Fm-3m LiBr(100) on F-43m GaAs(110) by r2SCAN+rVV10 with HSE06 band edges → valence band offset ΔEv (positive if lower in GaAs) -2.70 eV, conduction band offset ΔEc (positive if lower in GaAs) 2.13 eV
IrPdCuGa [F-43m], (110) surface plane, 8.4 Å thick film by hybrid DFT (HSE06) (remark: doubtful: it includes the strain energy of another functional's geometry) → specific surface energy 1.74 J m⁻²